{"compound": "CuZnHgBSe₄", "space_group": "I-4", "method": "rSCAN", "electron effective mass [m₀]": 0.09}
{"compound": "CsSrTlCl₆", "space_group": "P312", "method": "r²SCAN", "remark": "without LO-TO splitting", "highest Γ-point phonon frequency [cm⁻¹]": 240}
{"compound": "GdRh₅", "space_group": "P6/mmm", "method": "r²SCAN", "shear modulus of elasticity [GPa]": 81.5, "modulus of elasticity in tension [GPa]": 215, "Poisson's ratio": 0.32, "theoretical density [g/cc]": 11.1, "B [GPa]": 195, "universal elastic anisotropy index": 0.17}
{"compound": "CsAuPSe2S", "space_group": "C2/m", "method": "r²SCAN+rVV10", "occupied Se 4p band centre relative to the VBM [eV]": -2.58, "3p-projected electron count per S site in the occupied bands": 4.7, "occupied S 3p band centre relative to the VBM [eV]": -2.24}
{"compound": "C₁₆H₁₈Cu₃N₂O₁₈P₄", "space_group": "P-1", "method": "r²SCAN+rVV10", "ratio of bulk to shear moduli (K/G)": 1.99, "longitudinal sound velocity [km s⁻¹]": 4.55, "sound velocity vT (shear mode) [km s⁻¹]": 2.50, "Debye sound velocity vD [km s⁻¹]": 2.78, "Debye characteristic temperature [K]": 388, "minimum lattice thermal conductivity [W m-1 K-1]": 1.2}
{"compound": "C14 Laves phase TiFe₂", "space_group": "P6₃/mmc", "system": "(10-10) surface plane, Ti₂Fe-terminated, with 2 Fe beneath", "method": "r²SCAN", "average surface stress (fxx + fyy)/2 (positive in tension) [N/m]": 1.5}
{"compound": "Y2Cu2O2SeS", "space_group": "P4mm", "method": "HSE", "calculated smallest direct gap [eV]": 2.55, "calculated Eg (with SOC) [eV]": 2.52}
{"compound": "BaSnSi₂O₆", "space_group": "Cmcm", "method": "r²SCAN", "B [GPa]": 76.6}
{"compound": "BaAu", "space_group": "Pnma", "method": "r²SCAN", "intraband plasma frequency [eV]": 2.84, "root-mean-square Fermi velocity [×10⁵ m/s]": 4.02, "bulk resistivity × electron mean free path [×10⁻¹⁶ Ω m²]": 26.4, "minimum unscreened plasma frequency [eV]": 2.63, "largest principal plasma frequency [eV]": 3.20, "figure of merit ρλ along the optimal transport axis [×10⁻¹⁶ Ω m²]": 21.3}
{"compound": "La₂GeWO₈", "space_group": "I-4", "system": "holes", "method": "HSE06+SOC", "S (600 K, doping 1e+18 cm⁻³) [uV/K]": 830, "S (600 K, doping 1e+19 cm⁻³) [uV/K]": 632, "S (600 K, doping 1e+20 cm⁻³) [uV/K]": 433, "S (600 K, doping 1e+21 cm⁻³) [uV/K]": 236}
{"compound": "Ta₃Ni₄", "space_group": "I4/mmm", "system": "(100) surface plane, thickness t = 6.3 Å", "method": "SOGGA", "density of states within about 0.2 eV of the Fermi energy [states/eV per atom]": 1.043}
{"compound": "Sr₃Fe₃NbSi₂O₁₄", "space_group": "P321", "method": "r²SCAN+U", "average linear coefficient of thermal expansion (CTE) at 1300 K [×10⁻⁶ K⁻¹]": 7.9}